When orthorhombic ordered Mg$_{0.25}$Hg$_{0.5}$Zn$_{0.25}$Se (Aem2) is calculated with HSE06 (remark: doubtful: it includes the strain energy of another functional's geometry), the energy relative to the ordered I$\bar{4}$2m structure is 1.811 meV/atom.